Calculations on Ba4KO4 in I4/m, #87 with a learned potential, on a structure that the potential relaxed and DFT didn't yield a MLIP-relaxed volume (no DFT relaxation) of 24.10 A^3/atom, an E_f (MLIP energy and geometry, not DFT-relaxed) of -2.422 eV per atom and a MLIP energy above competing phases (MLIP-relaxed structure, no DFT relaxation) of 131 meV/atom.